Simulation summary

CaRhBi2 [P4/nmm] was studied in PBEsol+DMFT, where its electronic heat capacity coefficient γ equals 7.716 mJ/(mol K²).